When the (100) surface of RbGd2CuS4 [Cmcm, orthorhombic] (terminated by RbGd2CuS4 over RbGd2CuS4) is calculated with DFT-r2SCAN, the empty surface states below conduction bottom is 0.10 eV and the tensile surface stress averaged over directions is 0.3 N/m.

We ran DFT-HSE06 on the (001) surface of double perovskite Ca3TeO6 (terminated by O over Ca, from the bulk band edges) and found that its surface electron affinity is 0.73 eV.

We ran r2SCAN+U on orthorhombic YCoO3 and found that its mean linear thermal expansion (1000 K) is 8.6 ppm/K and its mean linear thermal expansion (1300 K) is 8.7 ppm/K.

When KCoSe2 [C2/c, monoclinic] is calculated with r2SCAN+rVV10, the energy of formation is -0.67 eV per atom.

When SrSF [C2/m, monoclinic] is calculated with DFT-r2SCAN, the elastic constant (C44) is 30.4 GPa, the elastic constant (C55) is 30.1 GPa, the elastic constant (C66) is 36.8 GPa, the elastic constant (C15) is -0.8 GPa, the elastic constant (C25) is -3.2 GPa and the elastic constant (C35) is 14.0 GPa.

We ran DFT-r2SCAN on SrF4 [C2/m, monoclinic] and found that its volume is 13.7 Å³ per atom.

We ran r2SCAN+rVV10 on a TiSe(10-10)/AlGaAs2(100) [zincblende (110)] stack and found that its shortest distance across is 2.54 Å and its interface dipole is -0.850 eV.

When LuAgSSe [R-3m, rhombohedral] is calculated with DFT-PBEsol, the bulk modulus is 74 GPa.